{"compound": "AlGa₃N₄", "space_group": "#8", "method": "r2SCAN meta-GGA", "remark": "signs depend on the cell's orientation", "ionic part of the EO coefficient r11 [pm/V]": 0.52, "ionic part of the EO coefficient r51 [pm/V]": 0.75, "ionic part of the EO coefficient r21 [pm/V]": -0.54, "ionic part of the EO coefficient r13 [pm/V]": 0.62, "ionic part of the EO coefficient r33 [pm/V]": -0.42}
{"compound": "GeSiSn₂", "space_group": "#122", "method": "r2SCAN+SOC", "spin-orbit split-off energy [eV]": 0.36, "valence-band spin splitting Δv [meV]": 0.00, "spin splitting of the conduction band [meV]": 0.00}